Simulation summary

- CsAuCdSe2 (Cmme), +0.75% biaxial strain in the (001) plane: PBEsol lowest optical phonon at the zone centre (negative if imaginary) 27.25 cm⁻¹, mean electronic relative permittivity 5.939, long-wavelength refractive index (mean over directions) 2.437
- TlV5S8 (Cm): r²SCAN elastic constant (C46) 12.0 GPa
- FeAs2 (010) [Pnnm]/P (010) [Cmce]: r²SCAN+rVV10 work of separation 0.17 J/m², shortest distance across 2.35 Å, interface dipole 0.25 eV
- Tl5Si2 (#139): r²SCAN computed band gap 0.00 eV
- CaNbO2N (Pmc21), holes: r²SCAN with spin–orbit coupling highest power factor over relaxation time (300 K) 16 ×10¹⁰ W/(m K² s), highest power factor over relaxation time (600 K) 34 ×10¹⁰ W/(m K² s), highest power factor over relaxation time (900 K) 47 ×10¹⁰ W/(m K² s)
- Hf2Au8Al (Immm): r²SCAN resistivity times mean free path along worst axis 44.6 ×10⁻¹⁶ Ω m²
- Ca8RhAg2 (#12): r²SCAN permittivity at 633 nm (ε1) -7.7, permittivity at 633 nm (ε2) 6.7
- Sr4Ti3VN8 (#99), u: 4.9, double counting: fixed, bands: pbesol, kelvin: 600: PBEsol+DMFT at 600 K with U = 4.9 eV and a fixed double counting magnetic ions' share of the states at the poorer edge of the gap by DMFT, taken as 0 if there is no gap or a wide band sets it 0.00 %
- Ti2Co2Cu2GaAl (#115): r²SCAN shear modulus 81.4 GPa, Young's modulus 208 GPa, Poisson ratio 0.28, density 7.02 g/cm³, hydrostatic bulk modulus 155 GPa, universal anisotropy index 1.1
- Tl5Nb2S4Br9 (Immm): r²SCAN+rVV10 bulk modulus 24 GPa
- Sr5As3H(10-11) surface (#193), a half-occupied layer of Sr2H termination above As: r²SCAN+rVV10 surface energy 0.82 J/m²
- PbTaNO2 (#123), on the lattice of BaTaNO2: PBEsol hole mass (harmonic mean over directions) 0.341 m_e, shear modulus (Hill average) 104.0 GPa, Young's modulus (Hill average) 263.0 GPa, elastic constant C11 335.6 GPa, elastic constant C12 94.96 GPa